{"compound": "LiPb2OsO6", "space_group": "P2_1/c, No. 14", "method": "HSE06", "largest unsigned sphere-projected magnetic moment among osmium sites [μ_B]": 0.50}
{"compound": "KNaMoF6", "space_group": "P-31c", "method": "HSE06", "largest unsigned sphere-projected magnetic moment among molybdenum sites [μ_B]": 1.12}